DFT results

Crystal; Symmetry; Functional; Remark; Result
perovskite CoTlF₃; -; HSE; -; "optical permittivity ε_opt 3.18; n 1.78; linear birefringence 0.000; normal-incidence reflectance below the band gap 0.079; electronic contribution to the polarizability 7.11 Å³ per formula unit"
CoZnCaF₆; P-31c, #163; r2SCAN+U and HSE06; -; "optical permittivity ε_opt 2.17; ionic permittivity 4.40; n 1.47; linear birefringence 0.036; normal-incidence reflectance below the band gap 0.036; electronic contribution to the polarizability 7.83 Å³ per formula unit"
Al₄Sc₂Ba₆O₁₅; P2/c, #13; r²SCAN; -; "optical permittivity ε_opt 3.63; frequency of the softest optical mode at the Brillouin-zone center 41 cm-1; frequency of the highest optical mode at the Γ point (LO–TO splitting included) 907 cm-1"
AgPd2F5; C2/m; r2SCAN and HSE06; -; "optical permittivity ε_opt 3.23; n 1.80; linear birefringence 0.070; normal-incidence reflectance below the band gap 0.081; electronic contribution to the polarizability 11.7 Å³ per formula unit; highest polar LO phonon frequency 559 cm-1"
silver hexafluorophosphate; R-3m, #166; HSE; -; "optical permittivity ε_opt 2.18; n 1.48; linear birefringence 0.025; normal-incidence reflectance below the band gap 0.037; electronic contribution to the polarizability 6.16 Å³ per formula unit"
type-d potassium copper fluoride; -; r2SCAN and HSE06; -; "optical permittivity ε_opt 2.34; ionic permittivity 4.32; n 1.53; linear birefringence 0.023; normal-incidence reflectance below the band gap 0.044; electronic contribution to the polarizability 4.89 Å³ per formula unit"
tetragonal silver tantalate; -; r²SCAN; has imaginary modes; "optical permittivity ε_opt 5.99; n 2.45; linear birefringence 0.013; normal-incidence reflectance below the band gap 0.176; electronic contribution to the polarizability 9.06 Å³ per formula unit; highest polar LO phonon frequency 789 cm-1"
Al₂La₆GeS₁₄; P3, #143; HSE; -; "optical permittivity ε_opt 5.95; n 2.44; linear birefringence 0.040; normal-incidence reflectance below the band gap 0.175; electronic contribution to the polarizability 80.9 Å³ per formula unit"